crystal & space group & functional & result \\
\hline
BaMg$_{2}$Sb$_{2}$(10$\bar{1}$1) on top of Zr$_{3}$GeO$_{8}$(101) & - & r2SCAN+rVV10 & W$_{sep}$ 1.36 J/m²; shortest nearest-neighbour distance across the interface 1.96 Å; interface dipole (ID) 0.61 eV \\
Sr$_{2}$BiAlS$_{5}$ & Cmc2$_{1}$, #36 & DFT-r2SCAN & stiffness coefficient c$_{44}$ 21.3 GPa; stiffness coefficient c$_{55}$ 36.9 GPa; stiffness coefficient c$_{66}$ 29.6 GPa \\